DFT results

r²SCAN gives bismuth metasilicate [C2/c] a unit cell volume (Z = 4) of 491.8 Å³.